xenotime-type ScPO4; r2SCAN; stabilisation energy of the self-trapped hole relative to the delocalised hole 0.40 eV; ε_STH − ε_VBM 1.38 eV
alluaudite-type Na3In2P3O12; r2SCAN; stabilisation energy of the self-trapped hole relative to the delocalised hole 1.22 eV; ε_STH − ε_VBM 2.92 eV